Simulation summary

Formula & Symmetry & Theory & Result \\
\hline
Be2Hg3Se5 & R3m & DFT-r2SCAN & unit cell volume (hexagonal axes) 728.1 Å³; number of atoms in the cell 30 \\
CdBe3S4 & P-43m & DFT-PBEsol & unit cell volume 133.1 Å³; number of atoms in the cell 8 \\
TaNbPd & P4/nmm & DFT-HSE06 & unit cell volume (6 atoms) 101.0 Å³ \\
Fe2MoVAs4 & Pm & DFT-HSE06 & unit cell volume (8 atoms) 125.1 Å³; volume per atom 15.63 Å³ \\
Al2W3MoTi6 & I4mm & r2SCAN+SOC & unit cell volume 385.4 Å³; number of atoms in the cell 24; volume per atom 16.06 Å³ \\
NiIrMnV & Pmmm & MACE-MPA-0 (machine-learned potential) & unit cell volume (Z = 1) 50.84 Å³ \\
Al3OsSc3Si2 & P-62m & DFT-r2SCAN & unit cell volume 154.2 Å³; number of atoms in the cell 9 \\
Pb2MgSbAs & Cmc21 & DFT-PBEsol & unit cell volume (20 atoms) 565.5 Å³; volume per atom 28.28 Å³ \\
EuIr2Ge2 & Fmmm & DFT-PBEsol & unit cell volume (Z = 4) 357.4 Å³ \\
Sr2VSnS6 & P-3m1 & DFT-PBEsol & unit cell volume 220.6 Å³; number of atoms in the cell 10 \\
Pt8ZnMgAu2 & Cm & PET-OMAD-S (machine-learned potential) & unit cell volume (24 atoms) 366.0 Å³; volume per atom 15.25 Å³ \\
Co2Mn & Fd-3m & SevenNet-0 (machine-learned potential) & unit cell volume 293.5 Å³; number of formula units Z 8; volume per atom 12.23 Å³ \\
In4TeSeS2 & P3m1 & PET-MAD-S 1.6+D3(BJ) (machine-learned potential) & unit cell volume (8 atoms) 231.7 Å³ \\
Ni2YMg & P63/mmc & DFT-r2SCAN & unit cell volume 136.7 Å³; number of formula units Z 2 \\
MoNp3K4O12 & C2/m & r2SCAN+U & unit cell volume 595.6 Å³; number of formula units Z 2 \\
ZnCuAs & Cmcm & DFT (LDA) & unit cell volume 183.9 Å³; number of atoms in the cell 12 \\